First-principles data

Crystal; Space group; Method; Result
Na2ZnHgAs2; P-4m2, no. 115; r2SCAN; "volume of the conventional unit cell 132.4 Å³; number of formula units Z 1"
RhVS3; R-3; r2SCAN+rVV10; "cell volume (hexagonal axes, Z = 6) 500.7 Å³; volume per atom 16.69 Å³"
Ni7Ge4; Cmcm, no. 63; r2SCAN; conventional cell volume (44 atoms) 524.9 Å³
PdAuF6; P-1, no. 2; r2SCAN; "unit-cell volume (Z = 1) 109.3 Å³; volume per atom 13.66 Å³"
Au2Ti; Cmcm, no. 63; PBEsol; unit cell volume (12 atoms) 198.0 Å³
KLi2CrO3; Pnma; PBE+U; "volume of the conventional unit cell 355.6 Å³; number of atoms in the cell 28"
ZnHgSSe; P3m1, no. 156; Stillinger-Weber (force field); "unit-cell volume (4 atoms) 96.05 Å³; volume per atom 24.01 Å³"
monoclinic zirconium dioxide; P2_1/c, no. 14; MACE-MPA-0 (machine-learned potential); "volume of the conventional unit cell (12 atoms) 147.7 Å³; volume per atom 12.31 Å³"
Rb2Mg2PSb; P4mm; vdW-DF-C09; "volume of the unit cell 177.8 Å³; number of formula units Z 1"
MgCrVO4; P4_122, no. 91; r2SCAN+U; "conventional cell volume (Z = 4) 294.8 Å³; volume per atom 10.53 Å³"
PtAu4Ag4; I4/mmm, no. 139; PBEsol; "unit cell volume (Z = 2) 298.1 Å³; volume per atom 16.56 Å³"
TaW8; I4/mmm, no. 139; vdW-DF-cx; "unit cell volume 286.6 Å³; number of atoms in the cell 18"
Sr2ZnTeO6; C2/m, no. 12; r2SCAN; unit cell volume (20 atoms) 251.0 Å³
dicalcium plumbide; Pnma, no. 62; r2SCAN+rVV10; "volume of the conventional unit cell 384.4 Å³; number of atoms in the cell 12"
B1 scandium antimonide; -; MACE-MPA-0 (machine-learned potential); "cell volume V 204.5 Å³; number of formula units Z 4; volume per atom 25.56 Å³"
tin(IV) fluoride; C2/c, no. 15; PET-OMat-S+D3(BJ) (machine-learned potential); "conventional cell volume 244.5 Å³; number of atoms in the cell 20"